CrNbSe4S (P21/m, no. 11), at 600 K by r2SCAN+rVV10 -> median phonon group velocity (heat-carrying modes, minimum-κ direction) 1.1 km s⁻¹, median τ of heat-carrying phonons along the direction of lowest κ 25 ps
YSc2RhAl3Si2 (Amm2, no. 38) by r2SCAN -> cell volume per atom 17.7 Å3/atom
Tl3LaY2S6 (C2/m, no. 12) by r2SCAN+rVV10 shifted to the HSE06 gap -> calculated E_onset − E_g 0.87 eV, direct absorption onset at α = 10 μm⁻¹ 3.68 eV, 589 nm absorption coefficient due to k-conserving transitions 0.00 per μm, ideal PCE at 0.5 μm absorber thickness (direct transitions only) 2.7 %
GaAl2PSb2 (P3m1, no. 156) by r2SCAN -> a-axis lattice constant 4.207 Å, c-axis length 10.31 Å